Simulation summary

| compound | symmetry | system | functional | remark | result |
|---|---|---|---|---|---|
| SbTeSe4 | C2/m | C2/m order | rev-vdW-DF2 | - | theoretical band gap 0.00 eV |
| P21/m PbTi3O7(001) on F-43m BeS(111)B | - | - | r²SCAN+rVV10 with HSE06 band edges | - | ΔEv (film relative to the substrate) -1.36 eV; ΔEc (film relative to the substrate) -2.15 eV |
| amorphous Si₄₆Te₁₄S₄₀ (at.%) | - | - | r²SCAN+rVV10 | a learned potential made the glass; its conductivities tend to be high | Cahill minimum lattice thermal conductivity at 300 K 0.42 W/mK; high-temperature limit of the Cahill-Pohl minimum thermal conductivity 0.43 W/mK; longitudinal elastic wave speed 3.37 km s⁻¹; vT 1.96 km s⁻¹ |
| ScNbAl₂ | P4/mmm | - | r2SCAN | - | reflectance (λ = 450 nm) 47 %; reflectance (λ = 550 nm) 48 %; reflectance (λ = 633 nm) 52 %; reflectance (λ = 650 nm) 52 % |